Au5Cu4Ge (P4/mmm); DFT-PBEsol; cell parameter a 3.105 Å; c lattice constant 15.43 Å; theoretical density 14.64 g/cm³; mean nearest-neighbour distance 2.664 Å; shortest interatomic distance 2.637 Å
Ca2 Cl1 Cu1 O2 (R-3m, No. 166); DFT-r2SCAN; principal component of the electric field gradient at the calcium site 5.20 ×10²¹ V/m²; asymmetry parameter η of the Ca EFG tensor 0.00; size of the Ca NMR quadrupolar coupling CQ 5.13 MHz; highest Ca NQR frequency 1.10 MHz; principal component of the electric field gradient at the copper site -9.77 ×10²¹ V/m²; asymmetry parameter η of the Cu EFG tensor 0.00
Co3 Fe2 Mn7 Ni6 (P4/mmm, No. 123); DFT-r2SCAN; misfit strain for the best simple symmetry-preserving match to MgAl2O4(001) 1.1 %
Cu1 Fe5 Pt6 (Cmmm, No. 65); r²SCAN with spin–orbit coupling; spin magnetisation 1.31 T
As1 Sb1 Te3 (Pnma, No. 62); r²SCAN+rVV10; size of the As NMR quadrupolar coupling CQ 19.2 MHz; highest As NQR frequency 10.4 MHz
Ca1 Ge3 Pd1 (P2/m, No. 10); DFT-r2SCAN; unscreened Drude plasma energy 4.30 eV; minimum unscreened ħω_p over polarizations 2.49 eV; lowest plasmon energy 14.41 eV; solar absorptivity of the opaque material 44 %; visible light transmission (VLT) through a 10 nm film 28 %; bandwidth of hyperbolic dispersion 0.00 eV
Si (C2/m, No. 12), T/K = 300; DFT-r2SCAN; a-axis lattice thermal conductivity 46 W/(m K); lattice thermal conductivity along the b axis 85 W/(m K); lattice thermal conductivity along the c axis 60 W/(m K) [experiment: Si (Fd-3m): thermal conductivity = 157 W/(m K) (rounded guide value), thermal conductivity = 150 W/(m K) (bulk)]
As1 Ca1 Pd1 (I4_1md, No. 109); DFT-r2SCAN; PDOS(EF) of calcium 3d orbitals per eV per atom of Ca 0.15; PDOS(EF) of palladium 4d orbitals per eV per atom of Pd 0.27; PDOS(EF) of arsenic 4s orbitals per eV per atom of As 0.019; PDOS(EF) of arsenic 4p orbitals per eV per atom of As 0.44
B1 Ba2 Pt6 Zn1 (R-3m, No. 166); DFT-r2SCAN; E_f -0.67 eV per atom
Cd1 Mg1 Te2 (P-4m2, No. 115); r²SCAN's bands fitted to HSE06's (with spin-orbit coupling); HSE06+SOC band gap of the bands used 2.09 eV
Ca2 O6 Ti1 Zr1 (P2_1/c, No. 14); DFT-r2SCAN; E_f -3.51 eV per atom
Sr5Au2N2 (C2/m); r²SCAN+rVV10; stiffness matrix element C11 61.1 GPa; stiffness matrix element C12 32.2 GPa; stiffness matrix element C13 16.6 GPa; stiffness matrix element C22 43.7 GPa; stiffness matrix element C23 29.8 GPa; stiffness matrix element C33 48.2 GPa
Sc4PdCu2Zn (R-3m); DFT-r2SCAN (remark: metallic, and in good metals electrons carry most of the heat); B/G ratio 2.17; speed of sound (longitudinal) 5.27 km s⁻¹; transverse elastic wave velocity vt 2.82 km s⁻¹; average sound velocity 3.15 km s⁻¹; T_Debye 360 K; glass limit of κ_lat 0.90 W/(m K)
Ca2P2Se6 (P21/c), neutral P vacancy, P-rich; DFT-r2SCAN; formation enthalpy 2.52 eV
Ga2 Te3 (Cc, No. 9), hole-type charge carriers; r²SCAN with spin–orbit coupling (remark: The undoped crystal's own electrons and holes change the coefficient by 10 μV/K or more up to 10¹⁸ per cm³ at 900 K, and the second set's often at heavier doping and lower temperature too. Those values hang on the gap, and on giving electrons and holes the same relaxation time. r2SCAN usually makes a gap too narrow. HSE06 gives these bands a gap of 1.15 eV); maximum PF/τ at 300 K with a Seebeck coefficient of at least 100 μV/K in magnitude 3.7 ×10¹⁰ W/(m K² s); maximum PF/τ at 600 K with a Seebeck coefficient of at least 100 μV/K in magnitude 14 ×10¹⁰ W/(m K² s)
Ag2 O7 W2 (P-1, No. 2), interstitial H atom; DFT-HSE06 (remark: further charges may be stable); (1+/1-) CTL above the VBM 2.32 eV; (1+/1-) CTL below the CBM 0.54 eV
Ba3 Ga4 Zn4 (Immm, No. 71); DFT-r2SCAN; lightness (L*) 75; CIELAB a* 3; CIELAB b* 2; chroma C* 4
CaHf2Ir2 (I4/mmm); HISS; lowest q = 0 optical phonon frequency ν_opt (minus sign if imaginary) 113.5 cm⁻¹
Be1 P1 Sb1 Sn1 (Cc, No. 9); DFT-r2SCAN; polycrystalline shear wave velocity 2.975 km s⁻¹; θD from elastic constants 341.4 K
Zr0.75Ce0.25O2 (P21/c), random alloy; DFT-HSE06; calculated band gap with SOC 3.62 eV
Au2 La5 Si2 (Cmce, No. 64); DFT-r2SCAN; density of states at the Fermi energy including spin-orbit interaction 0.88 per eV per atom
Ca2 Ni1 Rh1 Sn4 (Amm2, No. 38), (100) face, terminated by Sn over CaNi; DFT-r2SCAN; work function 4.18 eV
O4 W1 Zr1 (I4_1/amd, No. 141); r²SCAN+U; F_vib including zero-point energy at 50 K 71 meV atom⁻¹; F_vib including zero-point energy at 100 K 70 meV atom⁻¹; F_vib including zero-point energy at 200 K 62 meV atom⁻¹; F_vib including zero-point energy at 298 K 48 meV atom⁻¹; F_vib including zero-point energy at 600 K -30 meV atom⁻¹; F_vib including zero-point energy at 1000 K -190 meV atom⁻¹
BaSrSn (Pnma); HSE06 with spin–orbit coupling; intrinsic thermopower at 600 K -72 μV K⁻¹; intrinsic thermopower at 900 K -80 μV K⁻¹
Fe2 Pd1 Rh3 (P4/mmm, No. 123); DFT-r2SCAN; Fe 3d PDOS per atom integrated over occupied states 6.4; occupied Fe 3d band center relative to the Fermi level -3.79 eV; Rh 4d PDOS per atom integrated over occupied states 8.3; occupied Rh 4d band center relative to the Fermi level -2.79 eV; Pd 4d PDOS per atom integrated over occupied states 9.3; occupied Pd 4d band center relative to the Fermi level -2.58 eV
Ca1 Cu1 Mn1 Te3 (P2_1/m, No. 11); r²SCAN+rVV10; magnetization 0.32 T; spin polarization ratio at the Fermi level 62 %
Cd1 K2 Sb2 Sr1 (Pmc2_1, No. 26), electron carriers; r²SCAN with spin–orbit coupling (remark: The undoped crystal's own electrons and holes change the coefficient by 10 μV/K or more up to 10¹⁸ per cm³ at 900 K, and the second set's often at heavier doping and lower temperature too. Those values hang on the gap, and on giving electrons and holes the same relaxation time. r2SCAN usually makes a gap too narrow. HSE06 gives these bands a gap of 0.73 eV); Seebeck coefficient at 600 K and a carrier concentration of 1e+18 cm⁻³ -352 μV K⁻¹; Seebeck coefficient at 600 K and a carrier concentration of 1e+19 cm⁻³ -175 μV K⁻¹; Seebeck coefficient at 600 K and a carrier concentration of 1e+20 cm⁻³ -73 μV K⁻¹
Ba1 La2 Ru1 (R3m, No. 160); DFT-r2SCAN; real part ε1 of the complex permittivity for 633 nm light 2.8; imaginary dielectric function ε2(633 nm) 19
As1 Cr1 Fe1 O3 Sr2 (P4/nmm, No. 129), T/K = 600; DFT-r2SCAN; size of cubic forces relative to harmonic forces in per cent for classical thermal motion 23; percent 4-phonon contribution to τ⁻¹ of heat-carrying phonons 12; wave-like tunneling share of κL in percent 11
F1 Fe1 O3 Te1 (P2_1/c, No. 14), T/K = 300; r²SCAN+U; phonon thermal conductivity (κph) 4.9 W/(m K); lattice thermal conductivity without isotope scattering 4.9 W/(m K); lattice thermal conductivity at a grain size of 100 nm 3.2 W/(m K); lattice thermal diffusivity 2.0 mm²/s; constant-volume volumetric heat capacity ρc_v 2.43 MJ/(m³ K); anharmonic linewidth/frequency (heat-capacity-weighted, %) 1.8
Bi1 C2 Na1 O6 (C2/c, No. 15); r²SCAN shifted to the HSE06 gap with spin–orbit coupling; direct-transition absorption onset at α = 1 × 10⁴ cm⁻¹ 4.66 eV; calculated absorption onset energy minus bandgap 0.01 eV; direct-transition absorption onset at α = 10 × 10⁴ cm⁻¹ 4.69 eV; direct-transition absorption coefficient α(589 nm) 0.00 per μm; maximum theoretical PV efficiency for a 0.5-micrometer-thick absorber (direct absorption only) 0.0 %
1T-SnS2, Ga replacing Sn; r²SCAN+rVV10 with HSE06 band edges; (0/1-) CTL above the VBM 0.79 eV; (0/1-) CTL below the CBM 1.52 eV